Calculations on Sr2VN3 (Cmcm) with r2SCAN meta-GGA yield a calculated direct-gap volume deformation potential aV of -0.09 eV and a bulk modulus of 95.1 GPa.